DFT results

## BCLi (R3m, rhombohedral)
r²SCAN results
formation enthalpy: -0.40 eV atom⁻¹

## Ta2Si2CGe3 (Cmm2)
MS-B86bl results
remark: doubtful: it includes the strain energy of another functional's geometry
formation enthalpy: 0.34 eV atom⁻¹